FeOCl-type ZrNBr by r²SCAN+rVV10 shifted to the HSE06 gap -> zero-frequency electronic refractive index 2.29, high-frequency dielectric constant ε<sub>∞</sub> 5.22, refractive index n (λ = 589 nm) 2.40, static electronic birefringence 0.275, Δn at 589 nm 0.351, Abbe number V<sub>d</sub> 14
Fe<sub>6</sub>TeO<sub>12</sub> (R-3) by r2SCAN meta-GGA -> K<sub>0</sub> 201 GPa